Simulation summary

PBEsol+U+V (each end's U and V by linear response) run on monoclinic Na2Mn(SO4)F2 (C2/c), element: Na finished: V_avg for 100% Na extraction from PBEsol+U+V = 4.44 V